r2SCAN meta-GGA predicts that Sn3K2Te5 (C2/m) has a cell volume V of 756.1 Å³ and a number of formula units Z of 2.